- YMgCo<sub>2</sub>Ge<sub>2</sub> (P-3m1): r²SCAN heat of formation -0.4 eV atom⁻¹